DFT results

monoclinic Hg3CuMg2O6 in C2/m | hybrid DFT (HSE06) (remark: another spin order may be lower) | net moment: 1.00 μB per formula unit
monoclinic VZrTiTe6 in Cm | DFT (r2SCAN) (remark: another spin order may be lower) | total spin moment per formula unit: 1.80 μB
orthorhombic AuPd4Cr in Pmmm | DFT-PBEsol (remark: other calculations of this phase find no net moment) | total spin moment: 2.64 μB per formula unit
orthorhombic LaSr2O3 in Immm | r2SCAN+rVV10 | net magnetic moment: 0.00 μB per formula unit